Au2CdSiS3Te in Cm by DFT-r2SCAN => volume 24.2 Å³ per atom
Ba<sub>4</sub>Sb<sub>2</sub>SiSe<sub>11</sub> in Cmc2<sub>1</sub> by r2SCAN+rVV10 => effective hole mass parallel to a 0.50 m_e, m<sub>h</sub>* (∥ c) 1.2 m_e, hole eff. mass (b direction) 10 m_e
Fm-3m SrTe(100) on R-3 TiNb3O6(11-20) by r2SCAN+rVV10 => work of separation per unit area 0.723 J m⁻², minimum interfacial distance 2.37 Å, interface dipole (ID) -0.308 eV
matlockite-type SrClF, evaluated at temperature T = 600 K by DFT-r2SCAN => force from third-order IFCs as % of that from second-order IFCs at classical thermal displacements 26, four-phonon scattering as a percentage of all scattering of heat-carrying phonons 17, tunnelling contribution as a percentage of thermal conductivity 13
IrGe in F-43m by DFT-r2SCAN => ρ<sub>calc</sub> 10.69 g/cc, average nearest-neighbor distance 2.373 Å, cell length a 5.480 Å, shortest interatomic distance involving Ir 2.373 Å
La2WN4 in Fddd, holes by r2SCAN + spin-orbit coupling => Seebeck coefficient at 600 K and a carrier concentration of 1e+18 cm⁻³ 766 μV/K, Seebeck coefficient at 600 K and a carrier concentration of 1e+19 cm⁻³ 568 μV/K, Seebeck coefficient at 600 K and a carrier concentration of 1e+20 cm⁻³ 372 μV/K, Seebeck coefficient at 600 K and a carrier concentration of 1e+21 cm⁻³ 187 μV/K
RbTlCeF6 in P42nm by DFT-r2SCAN => E_above_hull 59 meV per atom, cohesive energy (E<sub>coh</sub>) 4.66 eV/atom, ρ<sub>calc</sub> 4.34 g/cc, ΔE<sub>f</sub> with SOC -3.294 eV/atom
RhFe<sub>2</sub> in P-3m1, j: 0.9, double counting: fixed, bands: r2scan, kelvin: 600 by r2SCAN+DMFT at 600 K with J = 0.9 eV and a fixed double counting => share of the density of states projected onto magnetic ions at the poorer gap edge in dynamical mean-field theory (0 if there is no gap or a wide band sets it) 0.00 %
CuGaSeS in Cc, electrons by r2SCAN + spin-orbit coupling => Seebeck coefficient at 600 K and a carrier concentration of 1e+18 cm⁻³ -331 μV/K, Seebeck coefficient at 600 K and a carrier concentration of 1e+19 cm⁻³ -154 μV/K, Seebeck coefficient at 600 K and a carrier concentration of 1e+20 cm⁻³ -51 μV/K
β-Zn2V2O7 in C2/m, holes by r2SCAN + spin-orbit coupling => Seebeck coefficient at room temperature and a carrier concentration of 1e+18 cm⁻³ 660 μV/K, Seebeck coefficient at room temperature and a carrier concentration of 1e+19 cm⁻³ 463 μV/K, Seebeck coefficient at room temperature and a carrier concentration of 1e+20 cm⁻³ 271 μV/K, Seebeck coefficient at room temperature and a carrier concentration of 1e+21 cm⁻³ 115 μV/K
CuPt-ordered Ga<sub>0.5</sub>Al<sub>0.5</sub>As in R3m, Al<sub>i</sub> center by DFT-HSE06 (remark: further charges may be stable) => (1+/0) CTL above the VBM 1.70 eV, donor ionization energy (1+/0) 0.01 eV
ScSb<sub>3</sub>Te<sub>6</sub> in R-3m, H<sub>i</sub> center by DD-RSH-CAM => (1+/1-) CTL above the VBM 0.67 eV, (1+/1-) CTL below the CBM 0.26 eV
amorphous SiO<sub>2</sub>/largely crystalline HfO<sub>2</sub> stack with an Mg–W oxide layer, 75% Mg and 25% W by DFT-r2SCAN (remark: a learned potential made the glass) => ΔVt -0.252 V, increase in stack thickness 2.176 Å, energy relative to the crystalline oxide, normalised per cation 0.105 eV
InNiCr<sub>2</sub> in C2/m by DFT-r2SCAN => magnetization M 0.02 μ_B/atom
Sn<sub>3</sub>Cu<sub>7</sub> in C2/m by DFT-PBEsol => electronic DOS in a window of about ±0.2 eV centered on the Fermi energy 0.310 states/eV per atom
PdCdBr<sub>5</sub> in C2/c by r2SCAN+rVV10 => Cd 4d partial density of states at the Fermi level per eV per Cd atom 0.001, Pd 4d partial density of states at the Fermi level per eV per Pd atom 0.20, Br 4p partial density of states at the Fermi level per eV per Br atom 0.069
MoSr<sub>2</sub>BaN<sub>4</sub> in Pmn2<sub>1</sub> by DFT-r2SCAN => ω<sub>LO</sub>,max 849 cm-1
amorphous Ge<sub>26</sub>S<sub>18</sub>Se<sub>56</sub> by r2SCAN+rVV10 (remark: a learned potential made the glass) => volumetric mass density 3.762 g/cc, Young's modulus (Y) 12.789 GPa, average coordination number 2.520, average bond length d<sub>avg</sub> 2.334 Å, formation energy per atom -0.169 eV/atom
tetragonal BaNb<sub>4</sub>O<sub>6</sub>(001) grown on rhombohedral CuGaO<sub>2</sub>(01-12) by r2SCAN+rVV10 (remark: this method failed a lab check: work of separation) => work of separation per unit area 1.32 J m⁻²
SnTi<sub>2</sub> in P6<sub>3</sub>/mmc, at 12 GPa by DFT (LDA) => wavenumber of the lowest-lying optical phonon at the Brillouin zone centre (negative if imaginary) 73.95 cm-1
ScNbO4 in Pnc2, Mg on Sc's site by r2SCAN with HSE06 band edges => zero-phonon line for electron capture in charge state 0 3.91 eV
Na<sub>2</sub>Si<sub>2</sub>O<sub>5</sub> in I4/m by DFT-HSE06 => calculated smallest valence-to-conduction band separation at the same k-point 5.94 eV
Ac2RuO6 in P21/c by DFT-r2SCAN => volume 15.6 Å³ per atom
ordered NiGe<sub>0.5</sub>Si<sub>0.5</sub> in P2<sub>1</sub>/m by DFT-HSE06 => calculated band gap E<sub>g</sub> 0.00 eV